| Crystal | Symmetry | Theory | Theoretical energy gap [eV] |
|---|---|---|---|
| CuIn4SbS8 | R3m | r2SCAN meta-GGA | 0.00 |
| Ba4Sb2O9 | P63/mmc | HSE06 hybrid DFT | 4.70 |